{"formula": "tetragonal Mo₂Co", "sg": "I4/mcm, tetragonal", "xc": "PET-OMat-S (machine-learned potential)", "cell volume (12 atoms) [Å³]": 167.8}
{"formula": "rhombohedral HgCd₃S₂Se₂", "sg": "R3m, rhombohedral", "xc": "PET-OMat-S (machine-learned potential)", "unit cell volume (hexagonal axes) [Å³]": 676.5, "number of formula units Z": 3}
{"formula": "hexagonal Zr₃Pd₃Al₂", "sg": "P6₃/mcm, hexagonal", "xc": "r2SCAN", "unit cell volume (Z = 2) [Å³]": 285.6, "volume per atom [Å³]": 17.85}
{"formula": "rhombohedral Hf₂Zr₂C₃As", "sg": "R3̄m, rhombohedral", "xc": "optB88-vdW", "unit cell volume (hexagonal axes, Z = 3) [Å³]": 349.8}
{"formula": "tetragonal Hg₅SeTe₄", "sg": "I4̄m2, tetragonal", "xc": "PBEsol", "unit cell volume [Å³]": 671.1, "number of formula units Z": 2}
{"formula": "SrCaIr4Ge4", "sg": "Cmmm", "xc": "HSE06", "volume of the conventional unit cell [Å³]": 366.8, "number of formula units Z": 2}
{"formula": "Ti2SiGeO8", "sg": "Imm2", "xc": "PBEsol", "cell volume [Å³]": 227.9, "number of formula units Z": 2, "volume per atom [Å³]": 9.497}
{"formula": "tetragonal zinc thiogallate", "sg": "I4̄2m, tetragonal", "xc": "r2SCAN", "unit-cell volume [Å³]": 291.1, "number of formula units Z": 2}
{"formula": "D024 TiPt₃", "xc": "PET-OMAD-S (machine-learned potential)", "unit cell volume (Z = 4) [Å³]": 236.7}
{"formula": "tetragonal strontia", "sg": "P4/nmm, tetragonal", "xc": "rev-vdW-DF2", "unit cell volume [Å³]": 66.63, "number of formula units Z": 2, "volume per atom [Å³]": 16.66}
{"formula": "rhombohedral In₃CrO₆", "sg": "R3̄, rhombohedral", "xc": "r2SCAN", "cell volume (hexagonal axes) [Å³]": 733.2, "number of atoms in the cell": 60}
{"formula": "rhombohedral YBiO₃", "sg": "R3c, rhombohedral", "xc": "r2SCAN", "cell volume (hexagonal axes, 30 atoms) [Å³]": 477.0}
{"formula": "cubic HfPtNiGa", "sg": "F4̄3m, cubic", "xc": "r2SCAN", "cell volume (16 atoms) [Å³]": 243.8}
{"formula": "Ga5P2As3", "sg": "Imm2", "xc": "GFN1-xTB (tight binding)", "unit-cell volume [Å³]": 466.6, "number of formula units Z": 2}
{"formula": "tetragonal lithium hydroxide", "sg": "P4/nmm, tetragonal", "xc": "PBE+D3(BJ)", "conventional cell volume [Å³]": 50.49, "number of atoms in the cell": 6}
{"formula": "monoclinic Ba₈GaFe₃Se₄", "sg": "Cm, monoclinic", "xc": "SevenNet-l3i5 (machine-learned potential)", "remark": "doubtful: it relaxed to a cell whose proportions differ from the given one's by over 8%", "unit cell volume (32 atoms) [Å³]": 1292, "volume per atom [Å³]": 40.38}
{"formula": "monoclinic ZrTaSi₂", "sg": "P2₁/m, monoclinic", "xc": "PET-OMAD-S (machine-learned potential)", "conventional cell volume [Å³]": 128.3, "number of atoms in the cell": 8}
{"formula": "orthorhombic W₄BeB₄", "sg": "Cmcm, orthorhombic", "xc": "r2SCAN", "volume of the conventional unit cell (Z = 4) [Å³]": 358.9}
{"formula": "tetragonal CuAgGa₂Se₄", "sg": "I4̄, tetragonal", "xc": "r2SCAN", "unit-cell volume (Z = 2) [Å³]": 373.2}
{"formula": "Cd2Mn3O8", "sg": "R-3m", "xc": "PBEsol", "cell volume (hexagonal axes, Z = 3) [Å³]": 438.0, "volume per atom [Å³]": 11.23}
{"formula": "hexagonal Li₂Sb", "sg": "P6̄2m, hexagonal", "xc": "PBEsol", "conventional cell volume (9 atoms) [Å³]": 171.5}
{"formula": "beta-cristobalite SiO2", "sg": "I-42d", "xc": "Vashishta (force field)", "unit-cell volume [Å³]": 174.1, "number of atoms in the cell": 12}
{"formula": "rhombohedral CaIrGe₂", "sg": "R3̄m, rhombohedral", "xc": "HSE06", "cell volume V (hexagonal axes, Z = 3) [Å³]": 233.6}
{"formula": "orthorhombic LaZrNO₂", "sg": "Pmma, orthorhombic", "xc": "MACE-MPA-0 (machine-learned potential)", "cell volume [Å³]": 146.7, "number of formula units Z": 2}